InGaCdO₄ (indium gallium cadmium oxide) (R3m) by optB88-vdW → cell volume V (hexagonal axes, 21 atoms) 280.3 Å³
Mg8ZnN6 (P63/mcm) by r2SCAN → cell volume V 372.0 Å³, number of formula units Z 2
NaCl-type SnS by RPBE → cell volume V (8 atoms) 207.9 Å³
Zn₃As₂ (zinc arsenide) (P4₂/nmc) by SevenNet-0 (machine-learned potential) → cell volume V 848.1 Å³, number of atoms in the cell 40
La3Th2Si3C (P63/mcm) by r2SCAN → cell volume V 467.8 Å³, number of formula units Z 2
GaBP2 (P-4m2) by r2SCAN → cell volume V 63.37 Å³, number of formula units Z 1
Fr₃NpF₇ (francium neptunium fluoride) (Cm) by r2SCAN → cell volume V 566.1 Å³, number of formula units Z 2
cubic CaTiO₃ by rigid-ion Morse (force field) → cell volume V 56.97 Å³, number of atoms in the cell 5, volume per atom 11.39 Å³
CsICl₂ (R-3m) by LDA → cell volume V (hexagonal axes, Z = 3) 374.6 Å³, volume per atom 31.22 Å³
Sr₂HfSnO₆ (strontium hafnium tin oxide) (Pmna) by PBE → cell volume V (20 atoms) 280.4 Å³, volume per atom 14.02 Å³
LiNi₂ZnB₂ (lithium nickel zinc boride) (Amm2) by r2SCAN → cell volume V 121.8 Å³, number of atoms in the cell 12
BaLi₂SiTe₃Se (Cm) by HSE06 → cell volume V (Z = 2) 480.2 Å³
Ir₂Cu intermetallic (I4/mcm) by PBE → cell volume V (12 atoms) 167.2 Å³
K2CuScCl6 (R3) by rev-vdW-DF2 → cell volume V (hexagonal axes) 823.2 Å³, number of atoms in the cell 30, volume per atom 27.44 Å³
SiGeS2Se2 (P1) by mBEEF → cell volume V 158.5 Å³, number of formula units Z 1, volume per atom 26.41 Å³
LaPd₂Sn intermetallic (R-3m) by r2SCAN → cell volume V (hexagonal axes, Z = 3) 270.0 Å³
PdAgSb₄ (palladium silver antimonide) (P4/mmm) by r2SCAN → cell volume V (6 atoms) 152.1 Å³
SrMgSn₃ intermetallic (I-4m2) by HSE12 → cell volume V 298.3 Å³, number of atoms in the cell 10, volume per atom 29.83 Å³
Sr₇MgBi₄I₄ (strontium magnesium bismuth iodide) (Pc) by r²SCAN+rVV10 → cell volume V 1258 Å³, number of atoms in the cell 32
Pd₅ZnP (palladium zinc phosphide) (P4/mmm) by AM05 → cell volume V (Z = 1) 100.6 Å³
LaYBi₂ intermetallic (R-3m) by PET-OMat-S (machine-learned potential) → cell volume V (hexagonal axes) 412.5 Å³, number of formula units Z 3
In₂Ga₃As₄P (Cm) by MACE-MPA-0 (machine-learned potential) → cell volume V 508.7 Å³, number of atoms in the cell 20
Eu3Rh8B6 (Fmmm) by r2SCAN → cell volume V (68 atoms) 932.3 Å³
WOCl₄ (I4) by rVV10 → cell volume V (Z = 2) 277.7 Å³
CrB-type YGe (Cmcm) by MACE-MPA-0 (machine-learned potential) → cell volume V (8 atoms) 184.2 Å³, volume per atom 23.03 Å³
body-centered cubic Na by r2SCAN → cell volume V 75.38 Å³, number of atoms in the cell 2
LaAlTa₂O₈ (lanthanum aluminum tantalum oxide) (Cmmm) by HSE06 → cell volume V 298.7 Å³, number of formula units Z 2
Rh₂CuNi₃ intermetallic (Cmmm) by r²SCAN+rVV10 → cell volume V (12 atoms) 142.6 Å³, volume per atom 11.88 Å³
Cu₂ZnGeTe₂S₂ (P2₁2₁2) by r²SCAN+rVV10 → cell volume V (16 atoms) 355.5 Å³
Al2Se5 (I4/m) by PBEsol → cell volume V 331.0 Å³, number of formula units Z 2
MoIrAl intermetallic (Imma) by PBEsol → cell volume V (12 atoms) 174.0 Å³, volume per atom 14.50 Å³
VWMoMn (P-43m) by MACE-MPA-0 (machine-learned potential) → cell volume V (Z = 4) 227.7 Å³